At the PET-OMat, quasi-harmonic to first order, at constant pressure (on a structure that the potential relaxed and DFT didn't) level, Cu$_2$O$_3$Sr in Cmmm shows a heat capacity at constant pressure at 300 K by a learned potential of 130.8 J/(mol K).